DFT results

## α-quartz germania
DFT (PBEsol) results
unit-cell volume (9 atoms): 122.6 Å³

## Zr$_2$IrAuSn$_2$ in R3m
DFT (PBEsol) results
unit-cell volume (hexagonal axes, 18 atoms): 387.8 Å³
volume per atom: 21.55 Å³

## Ga$_2$AlS$_3$Cl$_3$ in Pc
DFT (PBE) results
unit-cell volume (18 atoms): 519.7 Å³
volume per atom: 28.87 Å³

## Ir$_2$Pd$_2$CoNi$_3$Si$_4$ in Pmm2
DFT (PBEsol) results
unit-cell volume (12 atoms): 146.7 Å³

## AgCd in Pm$\bar{3}$m
r²SCAN+rVV10 results
unit-cell volume: 36.64 Å³
number of formula units Z: 1

## Ho$_2$LuNi$_2$ in C2/m
r2SCAN meta-GGA results
unit-cell volume (20 atoms): 429.4 Å³

## ScRh$_4$Al$_3$ in R$\bar{3}$m
HISS results
unit-cell volume (hexagonal axes, 24 atoms): 330.0 Å³

## ordered In$_{0.4}$Ga$_{0.4}$Al$_{0.2}$Sb in R3m
HSE06 hybrid DFT results
unit-cell volume (hexagonal axes): 943.1 Å³
number of atoms in the cell: 30
volume per atom: 31.44 Å³

## CdMg$_2$O$_3$ in P3m1
MACE-MPA-0 (machine-learned potential) results
unit-cell volume: 82.35 Å³
number of atoms in the cell: 6
volume per atom: 13.72 Å³

## Sr$_3$Pd$_2$Ag$_2$Ge$_4$ in Immm
r2SCAN meta-GGA results
unit-cell volume (22 atoms): 506.2 Å³

## Cr$_4$Mg in P$\bar{1}$
HSE06 hybrid DFT results
unit-cell volume (Z = 1): 62.64 Å³

## BaCaAuBi in P4/nmm
r2SCAN meta-GGA results
unit-cell volume (Z = 2): 250.7 Å³

## Mo$_2$RhAl$_9$ in P312
r²SCAN+SOC results
unit-cell volume (Z = 1): 178.8 Å³

## L12 HfPt3 in Pm-3m
r2SCAN meta-GGA results
unit-cell volume: 64.32 Å³
number of atoms in the cell: 4

## Sn$_3$Se$_4$Te$_2$ in P3m1
optB88-vdW results
unit-cell volume: 264.4 Å³
number of formula units Z: 1

## La$_2$Ti$_2$O$_5$S$_2$ in I4/mmm
r2SCAN meta-GGA results
unit-cell volume: 356.0 Å³
number of formula units Z: 2

## Ti$_4$Fe$_2$PdPtSb$_4$ in I$\bar{4}$
r2SCAN meta-GGA results
unit-cell volume (Z = 2): 438.2 Å³

## ordered BaHf$_{0.5}$Zr$_{0.5}$O$_3$ in P4/mmm
MACE-MPA-0 (machine-learned potential) results
unit-cell volume: 151.5 Å³
number of atoms in the cell: 10

## PbTiO$_3$ (PTO) in Amm2
PBE+U results
unit-cell volume (10 atoms): 129.4 Å³
volume per atom: 12.94 Å³

## Cs$_3$SO$_4$Cl in P$\bar{4}$3m
vdW-DF2 results
unit-cell volume (9 atoms): 249.6 Å³

## Ca$_{12}$Ni$_6$Ga in Im$\bar{3}$
r2SCAN meta-GGA results
unit-cell volume (Z = 2): 1007 Å³

## K$_2$CaSnI$_6$ in P2$_1$/m
r2SCAN meta-GGA results
unit-cell volume: 1087 Å³
number of atoms in the cell: 20
volume per atom: 54.35 Å³

## CsCl-type LaIn in Pm$\bar{3}$m
r2SCAN meta-GGA results
unit-cell volume (Z = 1): 61.95 Å³

## chalcopyrite CuBS$_2$
DFT-LDA results
unit-cell volume (Z = 4): 215.4 Å³
volume per atom: 13.46 Å³

## BaBe$_2$As$_2$ in I4/mmm
MACE-MPA-0 (machine-learned potential) results
unit-cell volume (Z = 2): 203.8 Å³

## CoNiB in Fmmm
HSE06 hybrid DFT results
unit-cell volume: 211.6 Å³
number of atoms in the cell: 24

## wakefieldite (yttrium orthovanadate)
DFT (PBE) results
unit-cell volume (Z = 4): 326.4 Å³

## CdBeSSe in R3m
DFT (PBEsol) results
unit-cell volume (hexagonal axes): 248.1 Å³
number of formula units Z: 3

## Bi$_2$CdO$_2$Se$_2$ in P$\bar{4}$m2
r²SCAN+rVV10 results
unit-cell volume (7 atoms): 144.1 Å³

## PdCuSb$_2$ in P$\bar{3}$m1
SevenNet-l3i5 (machine-learned potential) results
unit-cell volume: 81.11 Å³
number of atoms in the cell: 4
volume per atom: 20.28 Å³

## MgNbRh2 in Fm-3m
HSE06 hybrid DFT results
unit-cell volume: 241.8 Å³
number of atoms in the cell: 16

## elpasolite Rb$_2$NaAlF$_6$ in Fm$\bar{3}$m
DFT (PBE) results
unit-cell volume (Z = 4): 601.7 Å³